formula  space group  method  bandwidth-efficiency product [GHz]
ZnIn₂SiN₄  I4̄2m  a photodiode's simulation (drift-diffusion, with HSE06's gap and carriers and r²SCAN's spectrum)  0.00